Calculations on Ge1 In1 Se1 in #166 with DFT (r2SCAN) yield a net magnetic moment of 0.00 μB per formula unit.
Calculations on Sr9Sn3O2 in P-3m1 with DFT (r2SCAN) yield a magnetic moment of 0.00 μB/formula unit.
With DFT (PBEsol), we obtain for Co5 Zr1 in #65 (remark: another spin order may be lower) a total spin moment of 5.40 μB per formula unit.
Calculations on Bi3 Ca3 Rh1 in #11 with DFT (r2SCAN) yield a total magnetic moment of 0.00 μB per formula unit.
With DFT (r2SCAN), we obtain for Cu1 O1 Zr3 in #63 a M_tot per f.u. of 0.00 μ_B.
Calculations on Cd1 Hg3 Se4 in #31 with r2SCANh yield a total magnetic moment per formula unit of 0.00 μB.
Calculations on Cd1 Mn1 Se2 in #160 with SCAN (remark: another spin order may be lower) yield a total moment μ_tot of 5.0 μB per formula unit.
With DFT (r2SCAN), we obtain for Al24 Ge4 O48 Sn1 Tc1 in #8 (remark: the magnetic order is undecided) a total moment μ_tot of 3.00 μB per formula unit.
Calculations on Al2 As1 Sb1 in #122 with r2SCAN+rVV10 yield a total magnetic moment of 0.00 μB per formula unit.
Calculations on SrTe2 in I4/mcm with r2SCAN+rVV10 yield a magnetic moment per formula unit of 0.00 μB.
Calculations on Gd2 In1 in #194 with hybrid DFT (HSE06) yield a net magnetic moment of 15.20 μB per formula unit.
With DFT (PBEsol), we obtain for Cl6 P1 Rb1 Ti2 in #123 (remark: doubtful; another spin order may be lower) a net magnetic moment of 6.0 μB per formula unit.
With r2SCAN+rVV10, we obtain for Mo1 Nb1 Se1 in #129 a total spin moment of 0.00 μB/formula unit.
Calculations on Bi1 O4 Y1 in #14 with DFT (r2SCAN) yield a total magnetic moment per formula unit of 0.00 μB.
With DFT (PBEsol), we obtain for Cl6 Na2 Sn1 in #146 a net magnetic moment of 0.00 μB/formula unit.
Calculations on Au1 Mn3 N1 in #115 with MGGAC yield a total spin moment of 0.00 μB per formula unit.
Calculations on C1 I6 La3 in #2 with r2SCANh yield a total magnetic moment of 0.00 μB per formula unit.
With hybrid DFT (HSE06), we obtain for Bi1 Cr2 Te6 in #162 (remark: another spin order may be lower) a magnetic moment of 4.64 μB per formula unit.
With DFT (r2SCAN), we obtain for V3CrRu4 in Pmmm a total magnetic moment of 4.4 μB per formula unit.
With revTPSS, we obtain for Cr1 O3 Sm1 in #62 (remark: in its own antiferromagnetic order; 4f moments left out) a net magnetic moment of 0.00 μB/formula unit.
Calculations on LiEuBi in Pnma with PBE+U yield a magnetic moment per formula unit of 0.00 μB.
With SCAN+rVV10, we obtain for CoCu4In3 in P3m1 (remark: another spin order may be lower) a magnetic moment of 1.88 μB/formula unit.
With PBE+U, we obtain for F6 Fe1 Ni1 Rb1 in #15 a magnetic moment of 0.00 μB per formula unit.
Calculations on Ge1 Mg2 Pt5 in #55 with DFT (r2SCAN) yield a total spin moment of 0.00 μB per formula unit.